Computed values

[DFT-r2SCAN] Ge₂O₆Ti [P4₂/mnm]: total spin moment per formula unit = 0.00 μB
[B3LYP] orthorhombic perovskite terbium orthoferrite (remark: in its own antiferromagnetic order; 4f moments left out): total spin moment per formula unit = 0.00 μB
[DFT-HSE06] Fe₇Mn [Fm3̄m]: total spin moment per formula unit = 25.43 μB
[RPBE] B₂FeNi [Amm2] (remark: other calculations of this phase find no net moment): total spin moment per formula unit = 1.16 μB